Simulation summary

Q: What does r²SCAN+rVV10 give for trigonal BiPO4(10-10) covered by tetragonal Nb4N5(100)?
A: The smallest cross-interface atomic separation is 2.12 angstrom.

Task: estimate the DFT-r2SCAN result for VFe3Pt4 [Pmma].
Answer: V 3d partial density of states at the Fermi level per eV per V atom 1.00, Fe 3d partial density of states at the Fermi level per eV per Fe atom 0.63 and Pt 5d partial density of states at the Fermi level per eV per Pt atom 0.23

Q: What does DFT-HSE06 give for the (100) U(P2S6)2 surface [I41/a, no. 88] (PS termination above S, from the bulk band edges)?
A: The CBM depth below vacuum is 4.4 eV.

Task: estimate the DFT-r2SCAN result for Ca deposited on BAs(001).
Answer: interfacial energy γ -2.12 J/m^2

Task: estimate the r²SCAN+rVV10 result for Na3SiTe3 [P21/c, no. 14].
Answer: shortest Si–Si distance 2.36 angstrom, nearest-neighbour Si–Te distance 2.51 angstrom and nearest-neighbour Na–Te distance 3.06 angstrom

Task: estimate the r²SCAN+D3(BJ)-ATM result for LaYBiTe [Cm].
Answer: cell volume per atom 33 Å³/atom

Q: What does r²SCAN+rVV10 with HSE06 band edges give for P42/mnm GeO2(100) on R3c LiTaO3(11-20)?
A: The valence band offset Ev(GeO2) − Ev(LiTaO3) is 0.792 eV and the conduction band offset Ec(GeO2) − Ec(LiTaO3) is -0.702 eV.

Task: estimate the DFT-r2SCAN result for La3ScAs5 [P63/mcm, no. 193].
Answer: per-atom electron population of the occupied La(5d) states 2.0, per-atom electron population of the occupied La(4f) states 0.2, La 4f-band center vs. EF (occupied states) -1.27 eV, per-atom electron population of the occupied Sc(3d) states 1.8, per-atom electron population of the occupied As(4s) states 1.6 and As 4s-band center vs. EF (occupied states) -10.04 eV